Nb8Mo6FeNi (Fmmm) was studied in DFT (PBEsol), where its cell volume (Z = 4) equals 1006 Å³.
Within r2SCAN meta-GGA, Cs3ScSe3 (cesium scandium selenide) (P2_1/c) is found to have a volume of the unit cell (Z = 4) of 1147 Å³.
Cu2RhTiO6 (copper rhodium titanium oxide) (P1) was studied in r2SCAN meta-GGA, where its cell volume (Z = 1) equals 103.6 Å³ and its volume per atom equals 10.36 Å³.
ordered Ge0.75Si0.25 (R3m) was studied in PET-MAD-S 1.6 (machine-learned potential), where its conventional cell volume (hexagonal axes, 12 atoms) equals 265.5 Å³ and its volume per atom equals 22.13 Å³.
Within DFT (PBEsol), RbCrSe2 (R3m) is found to have a unit cell volume (hexagonal axes, Z = 3) of 286.3 Å³.
SrCa2Au3 intermetallic (Cmmm) was studied in r2SCAN meta-GGA, where its volume of the unit cell equals 297.5 Å³ and its number of atoms in the cell equals 12.
Within r2SCAN+SOC, Ti4PtZn intermetallic (P4/mmm) is found to have a volume of the conventional unit cell of 95.86 Å³ and a number of formula units Z of 1.
Ge3SSeTe (Imm2) was studied in PET-OMat-S (machine-learned potential), where its unit-cell volume (12 atoms) equals 294.1 Å³.
elemental rhodium was studied in PET-OMAD-S (machine-learned potential), where its volume of the conventional unit cell equals 53.91 Å³ and its number of atoms in the cell equals 4.
Within r2SCAN meta-GGA, GeSi7 (Amm2) is found to have a unit cell volume (16 atoms) of 326.4 Å³ and a volume per atom of 20.40 Å³.
Within DFT (PBEsol), Ba3Zr2Te7 (I4/mmm) is found to have a conventional cell volume of 865.0 Å³, a number of formula units Z of 2 and a volume per atom of 36.04 Å³.
Within r2SCAN meta-GGA, silver vanadium trioxide (R3c) is found to have a volume of the unit cell (hexagonal axes) of 335.4 Å³ and a number of formula units Z of 6.
Within r2SCAN+rVV10, Ba2OTe (P4/nmm) is found to have a unit cell volume of 253.6 Å³, a number of formula units Z of 2 and a volume per atom of 31.70 Å³.
PbSn2CdTe4 (Pmmm) was studied in SG4, where its volume of the conventional unit cell (8 atoms) equals 241.8 Å³.
Within r2SCAN meta-GGA, HfPtGe (hafnium platinum germanide) (Pnma) is found to have a cell volume V (12 atoms) of 200.8 Å³ and a volume per atom of 16.73 Å³.
SrNiRuSn2 intermetallic (P4/nmm) was studied in r2SCAN meta-GGA, where its conventional cell volume (Z = 2) equals 217.0 Å³ and its volume per atom equals 21.70 Å³.
Within PET-OMat-S (machine-learned potential), CaHfIr (P4/nmm) is found to have a unit cell volume of 148.1 Å³, a number of atoms in the cell of 6 and a volume per atom of 24.69 Å³.
Within r2SCAN meta-GGA, Y6Ni2Rh intermetallic (Immm) is found to have a cell volume V of 859.7 Å³, a number of formula units Z of 4 and a volume per atom of 23.88 Å³.
Within r2SCAN meta-GGA, NiAs-type nickel monoantimonide is found to have a volume of the unit cell of 68.48 Å³ and a number of atoms in the cell of 4.
AgNi2VS4 (silver nickel vanadium sulfide) (P-42m) was studied in DFT (PBEsol), where its cell volume (Z = 1) equals 157.1 Å³ and its volume per atom equals 19.64 Å³.
Within DFT (PBE), CePdIn intermetallic (P-62m) is found to have a unit cell volume of 209.4 Å³ and a number of atoms in the cell of 9.
Within DFT (PBEsol), Al8C3Sn3 (C2/m) is found to have a unit cell volume (28 atoms) of 486.9 Å³.
NaAuCl2 (sodium gold chloride) (Amm2) was studied in revPBE (remark: doubtful: it relaxed to a cell whose proportions differ from the given one's by over 8%), where its unit-cell volume equals 195.5 Å³, its number of atoms in the cell equals 8 and its volume per atom equals 24.43 Å³.
Within r2SCAN meta-GGA, anti-CdI2-type dititanium monoxide is found to have a volume of the conventional unit cell (3 atoms) of 36.32 Å³.
Within r2SCAN meta-GGA, Pb7Ti3O20 (Cmmm) is found to have a volume of the conventional unit cell (60 atoms) of 774.6 Å³.
Within PET-OMAD-S (machine-learned potential), In3PAsSb (P3m1) is found to have a volume of the unit cell (6 atoms) of 175.6 Å³ and a volume per atom of 29.26 Å³.
zeta-Zn13Mn was studied in r2SCAN meta-GGA, where its volume of the conventional unit cell equals 403.8 Å³ and its number of formula units Z equals 2.
rock-salt CaO (Fm-3m) was studied in PBEsol+D3(BJ), where its unit cell volume equals 105.9 Å³, its number of formula units Z equals 4 and its volume per atom equals 13.24 Å³.
Within PET-OMat-S+D3(BJ) (machine-learned potential), ordered Sb2Se0.5Te2.5 (R-3m) is found to have a volume of the conventional unit cell (hexagonal axes) of 917.7 Å³, a number of atoms in the cell of 30 and a volume per atom of 30.59 Å³.
AlGaCu2Co2Ti2 (P-4m2) was studied in r2SCAN meta-GGA, where its unit cell volume (8 atoms) equals 103.5 Å³.
Within r2SCAN meta-GGA, Mn4FeGe3 (manganese iron germanide) (P-31m) is found to have a unit cell volume of 221.8 Å³ and a number of atoms in the cell of 16.
Ni3ZnGaGe (nickel zinc gallium germanide) (P-6m2) was studied in r2SCAN meta-GGA, where its volume of the conventional unit cell equals 82.80 Å³ and its number of formula units Z equals 1.